Computed values

Crystal	Symmetry	Functional	Remark	Result
BaCa2Y6O12 (barium calcium yttrium oxide)	P-6	r2SCAN meta-GGA	-	calculated slope of the minimum direct gap vs. ln(V/V_0) -5.03 eV; bulk modulus under hydrostatic loading 125 GPa
6H-perovskite Ba3NdO9Ru2	P63/mmc	r2SCAN meta-GGA	4f levels left out; 4f moments left out	calculated slope of the minimum direct gap vs. ln(V/V_0) 2.50 eV; normalized volume derivative of the magnetic moment, (V/M)(dM/dV) 0.15; bulk modulus under hydrostatic loading 123 GPa
Tl3TaS4 (thallium tantalum sulfide)	I-43m	r²SCAN+rVV10	-	calculated slope of the minimum direct gap vs. ln(V/V_0) 2.88 eV; bulk modulus under hydrostatic loading 27.7 GPa
(NH4)2SrFe(CN)6·2H2O	C2/c	r²SCAN+rVV10	-	calculated slope of the minimum direct gap vs. ln(V/V_0) -0.31 eV; bulk modulus under hydrostatic loading 37.1 GPa
yavapaiite (FeKO8S2)	-	r²SCAN+U	-	calculated slope of the minimum direct gap vs. ln(V/V_0) -1.03 eV; normalized volume derivative of the magnetic moment, (V/M)(dM/dV) 0.00; bulk modulus under hydrostatic loading 31.1 GPa
B4BaBi2O10	P21/c	r2SCAN meta-GGA	-	calculated slope of the minimum direct gap vs. ln(V/V_0) 1.47 eV; bulk modulus under hydrostatic loading 76.1 GPa
Ag4PdF7 (silver palladium fluoride)	P1	r2SCAN meta-GGA	-	calculated slope of the minimum direct gap vs. ln(V/V_0) -0.13 eV; normalized volume derivative of the magnetic moment, (V/M)(dM/dV) 0.36; bulk modulus under hydrostatic loading 62.7 GPa